DFT results

Q: What does DFT (r2SCAN) give for K<sub>4</sub>CdP<sub>2</sub> (R-3m, No. 166)?
A: The volume of the unit cell (hexagonal axes) is 757.8 Å³ and the number of formula units Z is 3.

Task: estimate the PET-MAD-S 1.6 (machine-learned potential) result for L12 Pt<sub>3</sub>In.
Answer: conventional cell volume 64.74 Å³ and number of atoms in the cell 4

Q: What does TPSS give for SrAu<sub>2</sub>Al<sub>2</sub> (I4/mmm, No. 139)?
A: The cell volume V is 216.0 Å³ and the number of formula units Z is 2.

Task: estimate the SCAN result for Ba<sub>2</sub>SmInSe<sub>5</sub> (Cmc2<sub>1</sub>, No. 36).
Answer: cell volume V 1103 Å³ and number of formula units Z 4

Task: estimate the DFT (PBEsol) result for lonsdaleite-type Sn.
Answer: unit cell volume (4 atoms) 140.0 Å³

Q: What does HISS give for Pd<sub>2</sub>Ga<sub>2</sub>Ge (P-3m1, No. 164)?
A: The volume of the conventional unit cell (Z = 1) is 81.84 Å³.

Q: What does DFT (PBEsol) give for MgAs<sub>2</sub>O<sub>6</sub> (P-31m, No. 162)?
A: The conventional cell volume (Z = 1) is 91.84 Å³.

Task: estimate the hybrid DFT (HSE06) result for SrTeO<sub>4</sub> (P2/c, No. 13).
Answer: cell volume 175.3 Å³, number of atoms in the cell 12 and volume per atom 14.61 Å³

Q: What does DFT (PBEsol) give for GaB<sub>2</sub>Al<sub>3</sub>As<sub>6</sub> (P31m, No. 157)?
A: The conventional cell volume is 233.7 Å³, the number of atoms in the cell is 12 and the volume per atom is 19.48 Å³.

Q: What does MACE-MPA-0 (machine-learned potential) give for SnSi<sub>7</sub> (Cmm2, No. 35)?
A: The volume of the unit cell is 372.6 Å³ and the number of formula units Z is 2.

Task: estimate the MS-B86bl result for YHf<sub>2</sub>Al<sub>6</sub> (P6/mmm, No. 191).
Answer: unit-cell volume (9 atoms) 167.6 Å³ and volume per atom 18.62 Å³

Task: estimate the DFT (r2SCAN) result for Ca<sub>2</sub>MgScAlSiO<sub>8</sub> (P2<sub>1</sub>/m, No. 11).
Answer: cell volume (28 atoms) 351.4 Å³ and volume per atom 12.55 Å³

Q: What does PET-MAD-S 1.6 (machine-learned potential) give for LaLuO3 (Pnma)?
A: The unit cell volume is 288.8 Å³ and the number of formula units Z is 4.

Task: estimate the DFT (r2SCAN) result for kesterite Cu2GeS4Zn (#82).
Answer: conventional cell volume 296.8 Å³ and number of formula units Z 2

Q: What does hybrid DFT (HSE06) give for Hf<sub>4</sub>GaPbAs<sub>6</sub> (I-42m, No. 121)?
A: The volume of the unit cell is 470.3 Å³ and the number of formula units Z is 2.

Task: estimate the hybrid DFT (HSE06) result for Sn2C (I-4m2).
Answer: unit cell volume 259.4 Å³, number of atoms in the cell 12 and volume per atom 21.62 Å³

Task: estimate the HISS result for PuSi<sub>2</sub> (P6/mmm, No. 191) (remark: not the ground state).
Answer: cell volume V 57.38 Å³ and number of formula units Z 1

Q: What does Stillinger-Weber (force field) give for ordered Cd<sub>0.75</sub>Hg<sub>0.25</sub>Te (Amm2, No. 38)?
A: The volume of the conventional unit cell is 542.6 Å³ and the number of atoms in the cell is 16.

Task: estimate the optPBE-vdW result for HfIn (P4/nmm, No. 129).
Answer: conventional cell volume (4 atoms) 93.34 Å³

Q: What does PET-OMAD-S (machine-learned potential) give for Li<sub>2</sub>RuSb<sub>2</sub> (Cmcm, No. 63)?
A: The unit cell volume is 415.9 Å³, the number of atoms in the cell is 20 and the volume per atom is 20.80 Å³.

Q: What does mBEEF give for tetragonal zircon BiVO<sub>4</sub> (I4<sub>1</sub>/amd, No. 141)?
A: The volume of the conventional unit cell (Z = 4) is 346.5 Å³ and the volume per atom is 14.44 Å³.

Task: estimate the DFT (PBEsol) result for Fe<sub>3</sub>PdC (Pm-3m, No. 221).
Answer: unit-cell volume (5 atoms) 53.78 Å³

Q: What does DFT (r2SCAN) give for Y<sub>2</sub>CuSe (Cmcm, No. 63)?
A: The unit cell volume is 368.3 Å³ and the number of atoms in the cell is 16.

Q: What does hybrid DFT (HSE06) give for Ba<sub>2</sub>InSbSe<sub>5</sub> (Cmc2<sub>1</sub>, No. 36)?
A: The volume of the conventional unit cell is 1097 Å³, the number of formula units Z is 4 and the volume per atom is 30.47 Å³.